Computed values

## Al3 Pd2 Sr1 in P6/mmm
r²SCAN results
energy above hull: 3 meV/atom
cohesive energy: 4.21 eV/atom
states at Fermi level: 0.42 per eV per atom
unenhanced Sommerfeld coefficient: 5.94 mJ/(mol K²)
density: 5.62 g/cm³

## Ca2 Ge4 Sr1 in Immm
r²SCAN results
energy above hull: 33 meV/atom
cohesive energy: 3.71 eV/atom
states at Fermi level: 0.37 per eV per atom
unenhanced Sommerfeld coefficient: 6.09 mJ/(mol K²)
density: 4.36 g/cm³

## Pt4 Sb3 Sn1 in Pmm2
r²SCAN results
energy above hull: 8 meV/atom
cohesive energy: 4.68 eV/atom
states at Fermi level: 0.38 per eV per atom
unenhanced Sommerfeld coefficient: 7.12 mJ/(mol K²)
density: 12.67 g/cm³
formation energy with spin-orbit coupling: -0.441 eV/atom

## Heusler Ru2MnSi in Fm-3m
r²SCAN results
energy above hull: 0.0 meV/atom
cohesive energy: 5.69 eV/atom
states at Fermi level: 0.49 per eV per atom
unenhanced Sommerfeld coefficient: 4.60 mJ/(mol K²)
density: 9.30 g/cm³

## Ge1 Rh2 Si1 Y1 in P4/nmm
r²SCAN results
energy above hull: 51 meV/atom
cohesive energy: 5.74 eV/atom
states at Fermi level: 0.50 per eV per atom
unenhanced Sommerfeld coefficient: 5.95 mJ/(mol K²)
density: 7.77 g/cm³

## Ca3 Ga8 Pt3 in C2/m
r²SCAN results
energy above hull: 29 meV/atom
cohesive energy: 4.04 eV/atom
states at Fermi level: 0.32 per eV per atom
unenhanced Sommerfeld coefficient: 10.6 mJ/(mol K²)
density: 8.16 g/cm³
formation energy with spin-orbit coupling: -0.740 eV/atom

## Hf1 Y4 Zn5 in P4/mmm
r²SCAN results
energy above hull: 35 meV/atom
cohesive energy: 3.35 eV/atom
states at Fermi level: 0.83 per eV per atom
unenhanced Sommerfeld coefficient: 19.6 mJ/(mol K²)
density: 6.64 g/cm³
formation energy with spin-orbit coupling: -0.334 eV/atom

## Al1 Ga3 Ge2 Y3 in P-62m
r²SCAN results
energy above hull: 120 meV/atom
cohesive energy: 4.21 eV/atom
states at Fermi level: 0.36 per eV per atom
unenhanced Sommerfeld coefficient: 7.65 mJ/(mol K²)
density: 5.89 g/cm³